Compound, Space group, System, Functional, Remark, Result
Ca2Ir2GaAl, C2/c, -, optPBE-vdW, -, mean density of states in a window of roughly ±0.4 eV centred on EF 0.410 states/eV per atom
MgVPd₁₄, "P4/mmm, tetragonal", "Ag(Pd) (site 1 of 5), 1 in every 28 substituted", r²SCAN, -, mean density of states in a window of roughly ±0.4 eV centred on EF 1.084 states/eV per atom; spin polarization near EF 19.63 %; maximum site-projected spin moment 1.703 Bohr magnetons
AgCu4Sn, F-43m, "In substituting for Sn, 1 in 4", r²SCAN, -, mean density of states in a window of roughly ±0.4 eV centred on EF 0.356 states/eV per atom
Nb₃Te₄, "P6₃/m, hexagonal", -, TASK, -, mean density of states in a window of roughly ±0.4 eV centred on EF 0.364 states/eV per atom
Ca₂Rh₃Mg, "R3̄m, rhombohedral", -, TPSS, "doubtful: the average over energy may be far from the value at the Fermi level itself, and can even change the other way", mean density of states in a window of roughly ±0.4 eV centred on EF 0.896 states/eV per atom
Pt₇Ge₃Si, "P6̄m2, hexagonal", -, HSE, -, mean density of states in a window of roughly ±0.4 eV centred on EF 0.250 states/eV per atom
Sc6IrAg5, C2/m, -, DFT-LDA, -, mean density of states in a window of roughly ±0.4 eV centred on EF 0.842 states/eV per atom
HfNb2WC4, Cm, -, r2SCAN+SOC, -, mean density of states in a window of roughly ±0.4 eV centred on EF 0.325 states/eV per atom
MgZr₃Sc₃Sn, "Pm, monoclinic", -, SCAN+rVV10, -, mean density of states in a window of roughly ±0.4 eV centred on EF 1.184 states/eV per atom; excess enthalpy over a mechanical mixture of P6̄m2 MgZr₆Sn and P6̄m2 MgSc₆Sn 32.40 meV per atom
Mg₆LaSc, "P4/mmm, tetragonal", -, HSE, -, mean density of states in a window of roughly ±0.4 eV centred on EF 0.435 states/eV per atom
Ti₅Pb₃, "P6₃/mcm, hexagonal", "ε_[0001] = +1.2%, uniaxial", mBEEF, -, mean density of states in a window of roughly ±0.4 eV centred on EF 0.960 states/eV per atom
TiWB2, Amm2, "neutral B vacancy (site 1 of 2), 28-atom cell", r2SCAN+SOC, -, mean density of states in a window of roughly ±0.4 eV centred on EF 0.276 states/eV per atom
Ca3Ag2Zn, P4/mmm, "Zr substituting for Ca (next to 4 Ag and 4 Zn), 1 in 12", N12, -, mean density of states in a window of roughly ±0.4 eV centred on EF 0.664 states/eV per atom
YAuBi2, P4/mmm, "neutral Y-on-Bi antisite, 32-atom cell", HSE, -, mean density of states in a window of roughly ±0.4 eV centred on EF 0.359 states/eV per atom
Ta₂AlC MAX phase, -, "Cd(Ta), 1 in every 16 substituted", HISS, -, mean density of states in a window of roughly ±0.4 eV centred on EF 0.230 states/eV per atom
HfSc3Ga4Sb4, I4mm, on the lattice of HfTi3Ga4Sb4, r²SCAN, -, mean density of states in a window of roughly ±0.4 eV centred on EF 0.492 states/eV per atom